Computed values

thallium gold telluride (Tl$_{6}$Au$_{5}$Te$_{6}$) (P-1) / r²SCAN+rVV10 / unit-cell volume (17 atoms) 517.3 Å³
rhombohedral BaTiO3 (R3m) / MACE-MPA-0 (machine-learned potential) / unit cell volume (hexagonal axes, Z = 3) 202.2 Å³
Li2NaInCl6 (R3) / DFT-HSE06 / volume of the unit cell (hexagonal axes, Z = 3) 671.4 Å³ / volume per atom 22.38 Å³
FeSb2 (Pnnm) / DFT-PBE / unit cell volume (6 atoms) 123.7 Å³